At the r²SCAN level, the (110) surface of Sc3AlC4 (Immm) shows a surface energy per unit area of 1.65 J m-2. According to PET-OMat-S (machine-learned potential), MgCN₂ (No. 62) has a directionally averaged lattice thermal conductivity κ_L at 300 K of 9.165 W/m-K and a direction-averaged lattice contribution to the thermal conductivity at 300 K with every element isotopically pure of 9.380 W/m-K. According to anisotropic Eliashberg theory in r²SCAN, ScAsS (No. 156) (spin-orbit: if heavy) has an anisotropic Migdal–Eliashberg critical temperature T_c (r²SCAN, SOC-corrected where applicable) of 0.6 K. At the r²SCAN+rVV10 level, NpTe (Fm-3m) shows a bare intraband plasma frequency ħω_p of 2.88 eV, a lowest plasmon frequency of 11.52 eV, a LSPR quality factor −ε′/ε″ (λ = 633 nm) of 0.05, a solar absorptance at zero transmittance of 54 %, a visible light transmittance of a 10 nm film of 51 % and an average interband contribution to Im(ε) in the 800–2500 nm range of 20.